Calculated properties

Crystal	Symmetry	Functional	Remark	Magnetic moment [μB/formula unit]
O3-LiCrO₂	-	r2SCAN+U	-	0.00
FeVO₄	C2/m, No. 12	r2SCAN+U	-	0.00
IrPd8Pt2	C2/m	r2SCAN meta-GGA	-	4.22
Y₂NiSn₂	C2/m, No. 12	r2SCAN meta-GGA	-	0.56
Cs₂LiPS₄	Cmc2₁, No. 36	r2SCAN meta-GGA	-	0.00
MoReS₄	P6̄m2, No. 187	mBEEF	another spin order may be lower	0.69
Pr₂CuN₃	Immm, No. 71	r2SCAN meta-GGA	another spin order may be lower	3.39
NbPdS3	Pm	r2SCAN+rVV10	the magnetic order is undecided	0.13
PbSn3Se4	P21/m	r2SCAN+rVV10	-	0.00
Nb2NS2	P-3m1	DFT-LDA	-	0.00
TiIn₃O₆	R3, No. 146	r2SCAN meta-GGA	another spin order may be lower	0.61
γ′-Ni₃Al	Pm3̄m, No. 221	AM05	-	0.64
Be₃B₂N₄	P6₃/mmc, No. 194	r2SCAN meta-GGA	-	0.00
Mo₂CrRhN	P4/mmm, No. 123	DFT-LDA	-	0.48
La₂AsH₃	P3̄m1, No. 164	r2SCAN meta-GGA	-	0.00
Li₂UO₃	C2/m, No. 12	PBEsol+U+SOC	another spin order may be lower	1.60
InSn4	P6/mmm	DFT (PBEsol)	-	0.00
YW₄B	I4̄m2, No. 119	r2SCAN meta-GGA	-	0.00
W₂CoB₂	Immm, No. 71	r2SCAN meta-GGA	-	0.00
K₃Cu₂Br₆	I4/mmm, No. 139	r2SCAN meta-GGA	-	0.28
LiLaCo₂₆Ni₁₄Al₄B₁₂	R3m, No. 160	r2SCAN meta-GGA	-	39.21
SiSe	Cmcm	r2SCAN+rVV10	-	0.00
HfTe	P4/nmm, No. 129	optB86b-vdW	-	0.00
IrVO₃	R3c, No. 161	DFT (PBE)	not the ground state	0.00
NbSiB	Pmmm, No. 47	r2SCAN meta-GGA	-	0.00
ErPdCu4	F-43m	r2SCAN meta-GGA	4f moments left out	0.00
TiSeS	P3m1, No. 156	HSE06+D3	-	0.00
CeP	Fm3̄m, No. 225	DFT (PBEsol)	-	0.36
CoNiCu	P4mm	DFT (PBEsol)	another spin order may be lower	2.14
Cu₂ZnSiTeSe₃	P1, No. 1	r2SCANh	-	0.00
Sc₄Mg₅	I4/mmm, No. 139	r2SCAN meta-GGA	-	0.00
V₆O₁₁F	P1, No. 1	r2SCAN+U	-	0.00